Formula, Symmetry, Method, Remark, Net magnetic moment [μB per formula unit]
Ba2ThN2, R-3m, r2SCAN+U, -, 0.00
RbHoO₂, R3̄m, r²SCAN, 4f moments left out, 0.00
Na4Ba3Bi4, Immm, r2SCAN+rVV10, -, 0.00
NaBeN, P4₂/mmc, r2SCAN+rVV10, -, 0.00
K₂Na₂Ca₃H₁₀, I4/mmm, r²SCAN, -, 0.00
Ni₅CrO₄(BO₃)₂, Pmc2₁, r2SCAN+U, -, 4.00
BeMn₃Te₄, Cm, TASK, -, 0.00
MgFeF₄, C2/c, r2SCAN+U, -, 0.00
Cs₂MgGe, Cmcm, r²SCAN, -, 0.00
KNaSO₄, P3, r²SCAN, -, 0.00
Sc₂ZnS, P6₃/mmc, r²SCAN, -, 0.00
AgMn₂S₄, P2/m, r²SCAN, -, 7.0
MnCo₃, R3̄m, PBEsol, -, 7.89
RuFeP₂, P2₁/m, PBEsol, -, 0.25
PbGeF6, R-3m, r²SCAN, -, 0.00
Ca3CoMnO6, R-3c, mBEEF, other calculations of this phase find no net moment, 6.00
SrCaCdN2, P3m1, r²SCAN, -, 0.00
CuVO4, Imma, r²SCAN, -, 0.00
BaAgF₄, I4/mcm, r²SCAN, -, 0.00
Sr2Si2I, P63/mmc, r2SCAN+rVV10, -, 0.00
MnNi₃Se₆, R3̄, HSE06, doubtful; another spin order may be lower, 1.17
MnCdGe₂As₄, I4̄, r²SCAN, another spin order may be lower, 5.00
Tl₂₄SrHg₇Br₄₀, I4̄m2, HSEsol, -, 0.00
MgMn2Se3, P63/mcm, r²SCAN, -, 0.00